| Formula | Symmetry | Case | Theory | Remark | Result |
|---|---|---|---|---|---|
| hexagonal BN(0001) covered by tetragonal CuAlS2(101) | - | - | r2SCAN+rVV10 | - | work of separation (WoS) 0.25 J/m^2; smallest cross-interface atomic separation 3.16 Å; interface dipole Δ 0.25 eV |
| spinel MnCr2O4 | - | - | Boltzmann equation in r2SCAN+U | without scattering by spins | ratio of maximum to minimum directional lattice thermal conductivity at room temperature from the Boltzmann transport equation with r2SCAN+U 1.00; lattice thermal conductivity along the least conductive direction at room temperature (BTE, r2SCAN+U) 35.90 W/mK; isotropically averaged lattice contribution to the thermal conductivity at room temperature (DFT+U, r2SCAN functional) 35.9 W/mK |
| BaAg3Au | I4mm | - | r2SCAN meta-GGA | - | absorption cross section per unit volume of a small sphere in water from 400 to 700 nm 36 μm²/μm³; absorption cross section per unit volume of a small sphere in water from 700 to 1350 nm 5.9 μm²/μm³ |
| Ti4V2Ga2Ge4C3 | C2/c | (001) surface | r2SCAN meta-GGA | - | work function Φ 4.9 eV |